DFT results

| compound | space group | method | reflectance at a wavelength of 58.4 nm from time-dependent density functional theory [%] | reflectance at a wavelength of 30.4 nm from time-dependent density functional theory [%] | attenuation length at a wavelength of 58.4 nm from time-dependent DFT [nm] | attenuation length at a wavelength of 30.4 nm from time-dependent DFT [nm] |
|---|---|---|---|---|---|---|
| tetragonal Be₂Si₈C₉ | P4̄m2 | r²SCAN | 44.9 | 0.82 | 9.7 | 50.2 |